{"compound": "intermetallic Ca₂Ru₂Al", "space_group": "Immm", "method": "r2SCAN meta-GGA", "imaginary dielectric function ε_2 (interband only) at 3 eV": 12, "imaginary dielectric function ε_2 (interband only) at 5 eV": 3.9}
{"compound": "Ca3Ru4Si4", "space_group": "I-43m", "method": "r2SCAN meta-GGA", "imaginary dielectric function ε_2 (interband only) at 0.5 eV": 54, "imaginary dielectric function ε_2 (interband only) at 0.75 eV": 48, "imaginary dielectric function ε_2 (interband only) at 1 eV": 51, "imaginary dielectric function ε_2 (interband only) at 1.25 eV": 30, "imaginary dielectric function ε_2 (interband only) at 1.5 eV": 18, "imaginary dielectric function ε_2 (interband only) at 2 eV": 9.9}
{"compound": "intermetallic Mg₄Pt₂GaAl", "space_group": "P6̄m2", "method": "r2SCAN meta-GGA", "imaginary dielectric function ε_2 (interband only) at 3 eV": 11, "imaginary dielectric function ε_2 (interband only) at 5 eV": 6.4}
{"compound": "intermetallic SrPdAu₂", "space_group": "R3̄m", "method": "r2SCAN meta-GGA", "imaginary dielectric function ε_2 (interband only) at 0.5 eV": 80, "imaginary dielectric function ε_2 (interband only) at 0.75 eV": 56, "imaginary dielectric function ε_2 (interband only) at 1 eV": 29, "imaginary dielectric function ε_2 (interband only) at 1.25 eV": 21, "imaginary dielectric function ε_2 (interband only) at 1.5 eV": 17, "imaginary dielectric function ε_2 (interband only) at 2 eV": 13}
{"compound": "Zr₄ZnC₂S", "space_group": "P6̄m2", "method": "r2SCAN meta-GGA", "imaginary dielectric function ε_2 (interband only) at 0.5 eV": 28, "imaginary dielectric function ε_2 (interband only) at 0.75 eV": 27, "imaginary dielectric function ε_2 (interband only) at 1 eV": 39, "imaginary dielectric function ε_2 (interband only) at 1.25 eV": 24, "imaginary dielectric function ε_2 (interband only) at 1.5 eV": 17, "imaginary dielectric function ε_2 (interband only) at 2 eV": 11}
{"compound": "intermetallic MgPt₄ZnGa₂", "space_group": "R3̄m", "method": "r2SCAN meta-GGA", "imaginary dielectric function ε_2 (interband only) at 3 eV": 11, "imaginary dielectric function ε_2 (interband only) at 5 eV": 5.7}
{"compound": "intermetallic Nb₂Pd₄Au₃", "space_group": "C2/m", "method": "r2SCAN meta-GGA", "imaginary dielectric function ε_2 (interband only) at 0.5 eV": 50, "imaginary dielectric function ε_2 (interband only) at 0.75 eV": 38, "imaginary dielectric function ε_2 (interband only) at 1 eV": 36, "imaginary dielectric function ε_2 (interband only) at 1.25 eV": 32, "imaginary dielectric function ε_2 (interband only) at 1.5 eV": 33, "imaginary dielectric function ε_2 (interband only) at 2 eV": 25}
{"compound": "C1b MnCoSb", "method": "r2SCAN meta-GGA", "imaginary dielectric function ε_2 (interband only) at 0.5 eV": 17, "imaginary dielectric function ε_2 (interband only) at 0.75 eV": 16, "imaginary dielectric function ε_2 (interband only) at 1 eV": 14, "imaginary dielectric function ε_2 (interband only) at 1.25 eV": 16, "imaginary dielectric function ε_2 (interband only) at 1.5 eV": 13, "imaginary dielectric function ε_2 (interband only) at 2 eV": 17}
{"compound": "intermetallic LiCuZn₆", "space_group": "Pmm2", "method": "r2SCAN meta-GGA", "imaginary dielectric function ε_2 (interband only) at 3 eV": 16, "imaginary dielectric function ε_2 (interband only) at 5 eV": 3.7}
{"compound": "LaSeS", "space_group": "P4/nmm", "method": "r2SCAN meta-GGA", "imaginary dielectric function ε_2 (interband only) at 3 eV": 2.0, "imaginary dielectric function ε_2 (interband only) at 5 eV": 7.5}
{"compound": "Ta5NbIr2", "space_group": "P-4m2", "method": "r2SCAN meta-GGA", "imaginary dielectric function ε_2 (interband only) at 0.5 eV": 86, "imaginary dielectric function ε_2 (interband only) at 0.75 eV": 64, "imaginary dielectric function ε_2 (interband only) at 1 eV": 56, "imaginary dielectric function ε_2 (interband only) at 1.25 eV": 39, "imaginary dielectric function ε_2 (interband only) at 1.5 eV": 39, "imaginary dielectric function ε_2 (interband only) at 2 eV": 37}
{"compound": "praseodymium tungsten carbide Pr₂WC₂", "space_group": "P4₂/mnm", "method": "r2SCAN meta-GGA", "imaginary dielectric function ε_2 (interband only) at 3 eV": 12, "imaginary dielectric function ε_2 (interband only) at 5 eV": 9.8}
{"compound": "Dy5Au2Bi", "space_group": "I4/mcm", "method": "r2SCAN meta-GGA", "imaginary dielectric function ε_2 (interband only) at 3 eV": 9.0, "imaginary dielectric function ε_2 (interband only) at 5 eV": 7.6}
{"compound": "intermetallic Pt₂ZnGa", "space_group": "P4/mmm", "method": "r2SCAN meta-GGA", "imaginary dielectric function ε_2 (interband only) at 0.5 eV": 16, "imaginary dielectric function ε_2 (interband only) at 0.75 eV": 11, "imaginary dielectric function ε_2 (interband only) at 1 eV": 13, "imaginary dielectric function ε_2 (interband only) at 1.25 eV": 10, "imaginary dielectric function ε_2 (interband only) at 1.5 eV": 9.1, "imaginary dielectric function ε_2 (interband only) at 2 eV": 8.8}
{"compound": "yttrium molybdenum nitride YMoN₂", "space_group": "Pnma", "method": "r2SCAN meta-GGA", "imaginary dielectric function ε_2 (interband only) at 0.5 eV": 10, "imaginary dielectric function ε_2 (interband only) at 0.75 eV": 11, "imaginary dielectric function ε_2 (interband only) at 1 eV": 13, "imaginary dielectric function ε_2 (interband only) at 1.25 eV": 14, "imaginary dielectric function ε_2 (interband only) at 1.5 eV": 12, "imaginary dielectric function ε_2 (interband only) at 2 eV": 10}
{"compound": "intermetallic Pd₂CuAu", "space_group": "P4/mmm", "method": "r2SCAN meta-GGA", "imaginary dielectric function ε_2 (interband only) at 3 eV": 10, "imaginary dielectric function ε_2 (interband only) at 5 eV": 5.0}
{"compound": "tantalum carbide Ta₃C₂", "space_group": "P3̄m1", "method": "r2SCAN meta-GGA", "imaginary dielectric function ε_2 (interband only) at 3 eV": 17, "imaginary dielectric function ε_2 (interband only) at 5 eV": 11}
{"compound": "Sc₃Ru₃Ge₂P", "space_group": "P6̄2m", "method": "r2SCAN meta-GGA", "imaginary dielectric function ε_2 (interband only) at 0.5 eV": 6.9, "imaginary dielectric function ε_2 (interband only) at 0.75 eV": 3.0, "imaginary dielectric function ε_2 (interband only) at 1 eV": 10, "imaginary dielectric function ε_2 (interband only) at 1.25 eV": 17, "imaginary dielectric function ε_2 (interband only) at 1.5 eV": 20, "imaginary dielectric function ε_2 (interband only) at 2 eV": 18}
{"compound": "intermetallic MgRhIrIn", "space_group": "F4̄3m", "method": "r2SCAN meta-GGA", "imaginary dielectric function ε_2 (interband only) at 0.5 eV": 18, "imaginary dielectric function ε_2 (interband only) at 0.75 eV": 17, "imaginary dielectric function ε_2 (interband only) at 1 eV": 15, "imaginary dielectric function ε_2 (interband only) at 1.25 eV": 18, "imaginary dielectric function ε_2 (interband only) at 1.5 eV": 20, "imaginary dielectric function ε_2 (interband only) at 2 eV": 16}
{"compound": "CaZn4Ge2", "space_group": "P2/m", "method": "r2SCAN meta-GGA", "imaginary dielectric function ε_2 (interband only) at 0.5 eV": 31, "imaginary dielectric function ε_2 (interband only) at 0.75 eV": 17, "imaginary dielectric function ε_2 (interband only) at 1 eV": 17, "imaginary dielectric function ε_2 (interband only) at 1.25 eV": 24, "imaginary dielectric function ε_2 (interband only) at 1.5 eV": 25, "imaginary dielectric function ε_2 (interband only) at 2 eV": 26}
{"compound": "mercury uranium fluoride Hg₂UF₆", "space_group": "P3̄1m", "method": "r2SCAN+rVV10", "imaginary dielectric function ε_2 (interband only) at 3 eV": 3.8, "imaginary dielectric function ε_2 (interband only) at 5 eV": 0.99}
{"compound": "Ca2Ni4AlSi3", "space_group": "P-4m2", "method": "r2SCAN meta-GGA", "imaginary dielectric function ε_2 (interband only) at 3 eV": 7.6, "imaginary dielectric function ε_2 (interband only) at 5 eV": 6.4}
{"compound": "Zr4PdZn", "space_group": "I422", "method": "r2SCAN meta-GGA", "imaginary dielectric function ε_2 (interband only) at 3 eV": 13, "imaginary dielectric function ε_2 (interband only) at 5 eV": 7.9}